[DFT (r2SCAN)] SrCo2Ga in R-3m: closest Co–Ga contact distance = 2.41 angstrom, closest Sr–Co contact distance = 2.90 angstrom
[DFT (r2SCAN)] Ba5Mg2In in Pbam: closest Ba–In contact distance = 3.49 angstrom, closest Ba–Mg contact distance = 3.74 angstrom
[r2SCAN+U] CrTaO4 in P2/c: closest Ta–O contact distance = 1.91 angstrom, closest Cr–O contact distance = 1.99 angstrom
[DFT (r2SCAN)] CaMn2P2 in P-3m1: closest Mn–P contact distance = 2.45 angstrom, closest Ca–P contact distance = 2.96 angstrom
[DFT (r2SCAN)] PdO2 in Pnnm: closest Pd–O contact distance = 1.99 angstrom
[DFT (r2SCAN)] BaCd(CO3)2 in R-3: closest C–O contact distance = 1.29 angstrom, closest Cd–O contact distance = 2.28 angstrom, closest Ba–O contact distance = 2.73 angstrom
[DFT (r2SCAN)] Mn4Zn5 in I4/mmm: closest Mn–Zn contact distance = 2.69 angstrom, Zn–Zn nearest-neighbor distance = 2.69 angstrom
[DFT (r2SCAN)] La2Pt5Ga3 in Ibam: closest Pt–Ga contact distance = 2.45 angstrom, closest La–Pt contact distance = 3.16 angstrom
[r2SCAN+U] MnV(PO4)2(OH)2 in P-1: closest H–O contact distance = 0.98 angstrom, closest P–O contact distance = 1.53 angstrom, closest V–O contact distance = 1.87 angstrom, closest Mn–O contact distance = 1.88 angstrom
[DFT (r2SCAN)] Ni5Si3 in C2/c: closest Ni–Si contact distance = 2.26 angstrom
[DFT (r2SCAN)] Zr6Pt16Al7 in Fm-3m: closest Pt–Al contact distance = 2.52 angstrom, closest Zr–Pt contact distance = 2.84 angstrom
[DFT (r2SCAN)] W5Pt3 in Cmmm: Pt–Pt nearest-neighbor distance = 2.74 angstrom, W–W nearest-neighbor distance = 2.76 angstrom, closest W–Pt contact distance = 2.79 angstrom
[DFT (r2SCAN)] Ti4Mo2Al3C3 in C2/c: closest Mo–C contact distance = 2.07 angstrom, closest Ti–C contact distance = 2.10 angstrom, closest Mo–Al contact distance = 2.80 angstrom
[DFT (r2SCAN)] VGe2 in P6222: Ge–Ge nearest-neighbor distance = 2.59 angstrom, closest V–Ge contact distance = 2.59 angstrom
[r2SCAN+U+rVV10] CdNi2Cl6 in P-31m: closest Ni–Cl contact distance = 2.42 angstrom, closest Cd–Cl contact distance = 2.61 angstrom
[DFT (r2SCAN)] AgPdO2 in Pmmm: closest Pd–O contact distance = 2.01 angstrom, closest Ag–O contact distance = 2.17 angstrom
[r2SCAN+rVV10] LiMn3S4F2 in P-3m1: closest Mn–F contact distance = 2.17 angstrom, closest Mn–S contact distance = 2.35 angstrom, closest Li–S contact distance = 2.58 angstrom
[r2SCAN+U] V9O22 in P21: closest V–O contact distance = 1.56 angstrom
[DFT (r2SCAN)] TiFe14Al in Cmmm: Fe–Fe nearest-neighbor distance = 2.44 angstrom, closest Fe–Al contact distance = 2.50 angstrom, closest Ti–Fe contact distance = 2.50 angstrom
[DFT (r2SCAN)] BaTiRuP2 in I-4m2: closest Ru–P contact distance = 2.43 angstrom, closest Ti–P contact distance = 2.43 angstrom, closest Ba–P contact distance = 3.37 angstrom
[DFT (r2SCAN)] CaCu6Al6 in Immm: Cu–Cu nearest-neighbor distance = 2.50 angstrom, closest Cu–Al contact distance = 2.51 angstrom, Al–Al nearest-neighbor distance = 2.61 angstrom, closest Ca–Al contact distance = 2.98 angstrom
[DFT (r2SCAN)] Al(H2PO2)3 in C2/c: closest H–P contact distance = 1.41 angstrom, closest P–O contact distance = 1.51 angstrom, closest Al–O contact distance = 1.88 angstrom
[DFT (r2SCAN)] Ba3ZnNp2O9 in P-3m1: closest Np–O contact distance = 2.08 angstrom, closest Zn–O contact distance = 2.13 angstrom, closest Ba–O contact distance = 2.93 angstrom
[r2SCAN+rVV10] BaAg3Sb2 in P-3m1: closest Ag–Sb contact distance = 2.82 angstrom, Ag–Ag nearest-neighbor distance = 2.90 angstrom, closest Ba–Sb contact distance = 3.46 angstrom
[DFT (r2SCAN)] K2Te4O9 in P21/c: closest Te–O contact distance = 1.83 angstrom, closest K–O contact distance = 2.61 angstrom
[DFT (r2SCAN)] IrIn3Sn in C2/m: closest Ir–In contact distance = 2.69 angstrom, closest Ir–Sn contact distance = 2.70 angstrom
[DFT (r2SCAN)] SrMg2Cu2Ge2 in R-3m: closest Cu–Ge contact distance = 2.48 angstrom, closest Mg–Cu contact distance = 2.71 angstrom, closest Sr–Ge contact distance = 3.32 angstrom
[r2SCAN+rVV10] NaAg2IrBr8 in P-1: closest Ir–Br contact distance = 2.48 angstrom, closest Ag–Br contact distance = 2.57 angstrom, closest Na–Br contact distance = 2.90 angstrom
[DFT (r2SCAN)] YTaAl in P4/nmm: closest Ta–Al contact distance = 2.81 angstrom, closest Y–Al contact distance = 3.01 angstrom
[DFT (r2SCAN)] La3Cu2Zn9 in Immm: closest Cu–Zn contact distance = 2.55 angstrom, Zn–Zn nearest-neighbor distance = 2.56 angstrom, closest La–Zn contact distance = 3.07 angstrom
[r2SCAN+rVV10] Sr3P2 in P-3m1: closest Sr–P contact distance = 3.01 angstrom
[r2SCAN+rVV10] Fr2LuAgBr6 in Fm-3m: closest Lu–Br contact distance = 2.73 angstrom, closest Ag–Br contact distance = 2.83 angstrom, closest Fr–Br contact distance = 3.93 angstrom